Simulation summary

| formula | symmetry | functional | highest polar longitudinal frequency [cm-1] |
|---|---|---|---|
| RbBS2 | R-3c | r2SCAN and r2SCAN+rVV10 | 927 |
| Y4TiSi2O9F6 | Cmcm | r²SCAN | 1001 |
| V2OF7 | Cm | r2SCAN+U+rVV10 and HSE06 | 1118 |
| Ba3Sr3Sb4As2 | P-62m | r2SCAN and r2SCAN+rVV10 | 162 |
| ZnInON | Pca21 | r²SCAN | 615 |
| BaSn(AsO4)2 | P-3 | r²SCAN | 925 |
| LaMgCuP2 | P3m1 | r²SCAN | 403 |
| Ba4ZrO6 | R-3c | r²SCAN | 520 |
| MnSb2S4 | C2/m | r2SCAN+rVV10 and HSE06 | 342 |